First-principles data

When ZnTeF6 [R-3] is calculated with DFT-r2SCAN, the static dielectric constant ε0 is 12.0.

We ran r²SCAN, with HSE06's ε∞ on BaGd2O4 [Pnma] and found that its static dielectric constant ε0 is 20.2.

We ran r²SCAN and HSE06 on Al3CrS6 [R3] and found that its static dielectric constant ε0 is 13.3.

When BeZn3Te4 [P-43m] (+1.5% biaxial strain in the (111) plane, other dimensions held) is calculated with DFT-PBEsol, the static dielectric constant ε0 is 11.1.

When BaY2NiO5 [Immm] is calculated with r²SCAN+U and HSE06, the static dielectric constant ε0 is 21.9.

We ran r²SCAN+U and HSE06 on AgMnO2 [Cmcm] and found that its static dielectric constant ε0 is 9.9.

When Cs2K2OI2 [I4/mmm] is calculated with r²SCAN+D3(BJ), the static dielectric constant ε0 is 6.2.

We ran r²SCAN and r²SCAN+rVV10 on Ga2SnTe [I-42d] and found that its static dielectric constant ε0 is 18.7.

We ran DFT-PBEsol on K3Ag3Sb2 [R-3m] (remark: doubtful) and found that its static dielectric constant ε0 is 14.4.

We ran DFT-PBEsol on KCdBiCl6 [P312] and found that its static dielectric constant ε0 is 8.8.

We ran DFT-r2SCAN on Na2HgBr2Cl2 [Cmmm] and found that its static dielectric constant ε0 is 7.2.

We ran r²SCAN and HSE06 on Y3MnGaS7 [P63] and found that its static dielectric constant ε0 is 16.2.

When Li4Be3(PO4)3Br [P-43n] is calculated with DFT-r2SCAN, the static dielectric constant ε0 is 5.1.

We ran DFT-PBEsol on CsTlSe2 [I4/mcm] (remark: doubtful) and found that its static dielectric constant ε0 is 10.7.